Computed values

Calculations on VSn2O6 (C2/m) with PBEsol yield a cell volume V of 212.5 Å³, a number of atoms in the cell of 18 and a volume per atom of 11.81 Å³.
Calculations on AgGeSeS2 (#12) with HSE06+D3(BJ) yield a unit-cell volume (Z = 4) of 439.8 Å³.
With BLYP, we obtain for B19 TiPt (Pmma) a unit cell volume (4 atoms) of 65.82 Å³ and a volume per atom of 16.46 Å³.
With PBEsol, we obtain for Ba2BiSb3 (#12) a unit cell volume (Z = 2) of 390.8 Å³ and a volume per atom of 32.57 Å³.
With PBEsol, we obtain for La2ScAu (#99) a conventional cell volume (4 atoms) of 105.7 Å³.
Calculations on Cd2Zn3S4Te (#160) with r2SCAN+D4 yield a unit cell volume (hexagonal axes) of 694.2 Å³ and a number of formula units Z of 3.
With r²SCAN, we obtain for Au2ZnGa8 (#12) a unit cell volume (22 atoms) of 412.9 Å³ and a volume per atom of 18.77 Å³.
Calculations on Ca3Ag5 (#189) with r²SCAN yield a conventional cell volume (Z = 1) of 191.3 Å³.